Calculated properties

1. CaSO4 (Pmn2_1): PBEsol volume of the unit cell (12 atoms) 152.7 Å³